Compound  Symmetry  Case  Theory  Remark  Result
alpha-quartz BeF2  No. 152  at 300 K  r²SCAN  -  size of cubic forces relative to harmonic forces in per cent for classical thermal motion 17
ordered Mo3Ge0.75Si0.25  No. 47  -  r²SCAN  -  unscreened plasma frequency 5.51 eV; square root of the mean-square Fermi velocity 6.09 ×10⁵ m/s; electrical resistivity times electron MFP 10.1 ×10⁻¹⁶ Ω m²; ħω_p,min 5.30 eV; largest intraband plasma frequency 5.62 eV; product of bulk resistivity and mean free path (ρ_0λ) along the optimal axis 9.62 ×10⁻¹⁶ Ω m²
NiPdRuTa  No. 47  -  r²SCAN  -  N_5d(E_F) of Ta in states/(eV·Ta atom) 0.18; N_3d(E_F) of Ni in states/(eV·Ni atom) 0.84; N_4d(E_F) of Ru in states/(eV·Ru atom) 0.65; N_4d(E_F) of Pd in states/(eV·Pd atom) 0.31
Ba4CuPdZn2  No. 187  (11-20) face, 6.7 Å film  PET-OMat-S (machine-learned potential)  -  E_surf 0.36 J/m²
CuNiRu2  No. 10  Fe substituting for Ni, 1 in 8  r²SCAN  -  density of states N(E) averaged over approximately E_F ± 0.4 eV 1.151 states/eV per atom; spin polarization near E_F 2.66 %; M_tot per cell 6.952 Bohr magnetons; maximum spin magnetic moment on a single atom 3.142 Bohr magnetons
LiO2Pr  No. 14  Pr-on-Li antisite defect  r2SCAN with HSE06 band edges  further charges may be stable  number of unpaired electrons outside 4f shells in charge state +2 0.00; number of unpaired electrons outside 4f shells in charge state +1 1; number of unpaired electrons outside 4f shells in charge state -1 1
NbTc on top of a-Al2O3  -  -  r2SCAN with HSE06 band edges  a learned potential made the glass; doubtful  Φ_Bp 4.35 eV
ordered Hg0.75Cd0.25Te  No. 215  -  r²SCAN  -  magnetic moment per atom 0.00 μB per atom
Mn4O13Sr7  No. 14  -  r2SCAN+U  -  bulk elastic modulus 91 GPa
CoNiPtTi  No. 47  -  r²SCAN  -  magnitude of the Co quadrupole coupling constant 29.4 MHz; frequency of the uppermost Co NQR line 6.03 MHz; main component V_zz of the EFG tensor at Ni -0.21 ×10²¹ V/m²; magnitude of the Ni quadrupole coupling constant 0.839 MHz; frequency of the uppermost Ni NQR line 0.420 MHz
SrIn2P2 (0001) on monoclinic HfZrO4 (001) [ferroelectric hafnia (100)]  -  -  r2SCAN+rVV10 with HSE06 band edges  -  hole barrier from SrIn2P2 into HfZrO4 3.89 eV; electron barrier from HfZrO4 into SrIn2P2 -0.823 eV
Zn0.1875Cd0.1875Mg0.625S0.8125Se0.1875–Zn0.9375Mg0.0625S0.0625Se0.9375 heterointerface (substrate: GaAs(001))  -  -  HSE06+SOC  -  electron barrier from Zn0.1875Cd0.1875Mg0.625S0.8125Se0.1875 into Zn0.9375Mg0.0625S0.0625Se0.9375 -0.104 eV; hole barrier from Zn0.1875Cd0.1875Mg0.625S0.8125Se0.1875 into Zn0.9375Mg0.0625S0.0625Se0.9375 -0.910 eV; calculated band gap E_g of Zn0.1875Cd0.1875Mg0.625S0.8125Se0.1875 3.416 eV; calculated band gap E_g of Zn0.9375Mg0.0625S0.0625Se0.9375 2.402 eV
ordered Zr0.25Ti0.75Zn2  No. 156  -  r²SCAN  -  resistivity × MFP, worst axis 20.1 ×10⁻¹⁶ Ω m²; current spin polarization -5 %
Si4Y3  No. 63  -  r²SCAN  -  resistivity × MFP, worst axis 34.8 ×10⁻¹⁶ Ω m²
Al2CaTe4  No. 125  La substituting for Ca, in the growth that favours it most  r2SCAN+rVV10 with HSE06 band edges  further charges may be stable  ΔE_f(q = +1) with the Fermi energy at the VBM -1.22 eV; ΔE_f(q = 0) with the Fermi energy at the VBM 0.73 eV
AuInO2  No. 194  -  r2SCAN+SOC  -  r²SCAN energy gap with spin-orbit interaction 0.21 eV
Cs2F5FeKO  No. 107  -  r2SCAN+U  -  calculated band gap 2.05 eV
AlCu2LaPd4  No. 166  -  r²SCAN  -  shortest Pd–Al distance 2.45 Å; shortest Pd–Cu distance 2.55 Å; shortest La–Pd distance 3.02 Å
Ag4Ge2HgS7  No. 9  -  HSE06 with spin-orbit coupling where it matters, at 300 K  -  density of states effective mass of holes calculated with the HSE06 hybrid functional 2.97 m₀
NV  No. 109  -  r2SCAN+SOC  -  valence-band spin splitting 45 meV; SOC-induced conduction-band spin splitting 15 meV
AsCoO4  No. 12  -  r2SCAN+D3(BJ)  -  lattice parameter along the a axis 10.21 Å; b 2.824 Å; unit cell dimension c 4.839 Å; ρ 5.322 g cm⁻³; mean distance to the closest neighbouring atom 1.849 Å; lattice parameter β (conventional cell) 117.8 °
Eu2Cu(SO4)2(TeO3)2  P-1  -  r2SCAN+U  -  Eu 5d electron count per atom (filled states) 1.1; europium 5d band centre (filled states only, valence band top at zero) -3.73 eV; Eu 4f electron count per atom (filled states) 6.2; europium 4f band centre (filled states only, valence band top at zero) -1.16 eV; Cu 3d electron count per atom (filled states) 9.2; copper 3d band centre (filled states only, valence band top at zero) -3.05 eV
Ta2V4W3  No. 164  -  HSE06  -  density of states N(E) averaged over approximately E_F ± 0.2 eV 0.885 states/eV per atom
CaNO2Ta  No. 26  -  r²SCAN  -  fixed-lattice dE_CBM/dT at 300 K -0.04 meV/K; fixed-lattice zero-point renormalisation of the conduction band edge -123 meV; fixed-lattice ΔE_CBM(300 K) -125 meV